Task: estimate the r2SCAN+SOC result for L12 CrPt3 (biaxial ε_∥ = +0.75%, (110) plane).
Answer: N(E) within ~0.2 eV of E_F 1.216 states/eV per atom, largest single-site spin moment (m_max) 3.235 μB and maximum absolute local orbital moment 0.152 μB
Experiment gives unstrained CrPt3 (Pm-3m) an ordered moment of 2.22 μB (for Cr, 300 K, ordered alloy).